[r2SCAN meta-GGA] KMnGa₂As [P4/nmm, #129]: cell volume = 214.9 Å³, number of formula units Z = 2
[r2SCAN meta-GGA] Co5Si3 [P63/mcm]: cell volume (16 atoms) = 174.9 Å³, volume per atom = 10.93 Å³
[r2SCAN+D3(BJ)] BaZn3Ga [I4mm]: cell volume (Z = 2) = 214.0 Å³
[HSE06 hybrid DFT] BaSiH₃ [C2/m, #12]: cell volume (20 atoms) = 341.2 Å³
[DFT (PBEsol)] HfPtSi [F4̄3m, #216]: cell volume = 219.9 Å³, number of formula units Z = 4, volume per atom = 18.33 Å³
[PBE+D3(BJ)] 4Hb-TaSe₂: cell volume (Z = 4) = 249.8 Å³
[r2SCAN+rVV10] GeOsSe [P2₁/c, #14]: cell volume = 207.7 Å³, number of formula units Z = 4, volume per atom = 17.31 Å³
[r2SCAN meta-GGA] MgRhSn [P4/nmm, #129]: cell volume = 116.9 Å³, number of formula units Z = 2
[MACE-MPA-0 (machine-learned potential)] RuSn3Pb5 [Amm2]: cell volume = 502.1 Å³, number of formula units Z = 2
[DFT (PBE)] MgCuO₂ [Amm2, #38]: cell volume = 230.1 Å³, number of formula units Z = 6
[r2SCAN+rVV10] C₁₀H₁₂Cl₂CuO₆ [C2/c, #15]: cell volume (Z = 4) = 1231 Å³
[r2SCAN-L] SbTe2Se3 [Pm]: cell volume = 173.6 Å³, number of formula units Z = 1, volume per atom = 28.93 Å³
[DFT (PBEsol)] MgZrRuRh [F4̄3m, #216]: cell volume = 252.1 Å³, number of formula units Z = 4
[B3PW91] Hg₃AsClI₂ [Pm, #6]: cell volume (Z = 1) = 258.1 Å³
[r2SCAN meta-GGA] Y₂MnRu₃ [R3̄m, #166]: cell volume (hexagonal axes) = 320.9 Å³, number of formula units Z = 3, volume per atom = 17.83 Å³
[DFT (PBE)] InSb: cell volume = 292.2 Å³, number of atoms in the cell = 8
[DFT-LDA] Sn₂Si₃Ge₃ [Cm, #8]: cell volume = 372.9 Å³, number of formula units Z = 2
[r2SCAN meta-GGA] Rh₁₅IrAs₈ [P4̄2m, #111]: cell volume (24 atoms) = 369.4 Å³
[r2SCAN meta-GGA] Ba₃Sr₆La₆Al₆Re₄O₃₅ [Immm, #71]: cell volume = 1532 Å³, number of atoms in the cell = 120
[r2SCAN+rVV10] AlBH4 [F-43m]: cell volume (24 atoms) = 267.1 Å³
[r2SCAN meta-GGA] BeHgPb₂As₄ [I4̄2m, #121]: cell volume = 423.7 Å³, number of formula units Z = 2
[HSE06 hybrid DFT] CdAsP [I2₁2₁2₁, #24]: cell volume (Z = 4) = 286.9 Å³
[PBE+D3] CaGaSiH [P3m1]: cell volume (Z = 1) = 67.45 Å³
[r2SCAN+U] CaMnHfO₄ [Pmc2₁, #26]: cell volume (Z = 4) = 339.4 Å³